DFT results

Pd4NbTi (space group Cmmm); PET-MAD-S 1.6 (machine-learned potential) (remark: doubtful: the cell and its end members may not have kept one structure); enthalpy of mixing ΔH_mix from the I4/mmm end members NbPd2 and TiPd2: 7.099 meV per atom